r²SCAN predicts that tetragonal BaCu₂O₄ (I4₁/a) (300 K) has an upper cut-off frequency enclosing 50% of the integrated spectral thermal conductivity κ(ω) of 51 cm-1 and an upper cut-off frequency enclosing 90% of the integrated spectral thermal conductivity κ(ω) of 154 cm-1.
r²SCAN gives ScInIrO6 (P-31c) (at 300 K) an upper cut-off frequency enclosing 50% of the integrated spectral thermal conductivity κ(ω) of 65 cm-1 and an upper cut-off frequency enclosing 90% of the integrated spectral thermal conductivity κ(ω) of 142 cm-1.
r2SCAN+rVV10 gives tetragonal In₂SnS (I4̄2d) (600 K) an upper cut-off frequency enclosing 50% of the integrated spectral thermal conductivity κ(ω) of 27 cm-1 and an upper cut-off frequency enclosing 90% of the integrated spectral thermal conductivity κ(ω) of 87 cm-1.
r²SCAN predicts that triclinic RbPt(SO₄)₂ (P1̄) (300 K) has an upper cut-off frequency enclosing 50% of the integrated spectral thermal conductivity κ(ω) of 47 cm-1 and an upper cut-off frequency enclosing 90% of the integrated spectral thermal conductivity κ(ω) of 386 cm-1.
r²SCAN predicts that tetragonal Hf₂Ge (I4/mcm) (600 K) has an upper cut-off frequency enclosing 50% of the integrated spectral thermal conductivity κ(ω) of 70 cm-1 and an upper cut-off frequency enclosing 90% of the integrated spectral thermal conductivity κ(ω) of 140 cm-1.
r2SCAN+rVV10 predicts that rhombohedral InGaAsP (R3m) (300 K) has an upper cut-off frequency enclosing 50% of the integrated spectral thermal conductivity κ(ω) of 44 cm-1 and an upper cut-off frequency enclosing 90% of the integrated spectral thermal conductivity κ(ω) of 99 cm-1.
r2SCAN+U gives monoclinic Mn₂CrO₄ (C2/c) (300 K) an upper cut-off frequency enclosing 50% of the integrated spectral thermal conductivity κ(ω) of 75 cm-1 and an upper cut-off frequency enclosing 90% of the integrated spectral thermal conductivity κ(ω) of 213 cm-1.
r²SCAN gives hexagonal MoRu₃ (P6̄m2) (600 K) an upper cut-off frequency enclosing 50% of the integrated spectral thermal conductivity κ(ω) of 142 cm-1 and an upper cut-off frequency enclosing 90% of the integrated spectral thermal conductivity κ(ω) of 194 cm-1.
r²SCAN gives orthorhombic indium vanadate (Cmcm) (600 K) an upper cut-off frequency enclosing 50% of the integrated spectral thermal conductivity κ(ω) of 56 cm-1 and an upper cut-off frequency enclosing 90% of the integrated spectral thermal conductivity κ(ω) of 200 cm-1.
r²SCAN predicts that hexagonal RbZnBe₃F₉ (P6̄c2) (300 K) has an upper cut-off frequency enclosing 90% of the integrated spectral thermal conductivity κ(ω) of 369 cm-1.
r²SCAN gives orthorhombic magnesium selenate (Cmce) (300 K) an upper cut-off frequency enclosing 50% of the integrated spectral thermal conductivity κ(ω) of 70 cm-1 and an upper cut-off frequency enclosing 90% of the integrated spectral thermal conductivity κ(ω) of 281 cm-1.
r2SCAN+U predicts that orthorhombic CdVO₃ (Pnma) (600 K) has an upper cut-off frequency enclosing 50% of the integrated spectral thermal conductivity κ(ω) of 52 cm-1 and an upper cut-off frequency enclosing 90% of the integrated spectral thermal conductivity κ(ω) of 536 cm-1.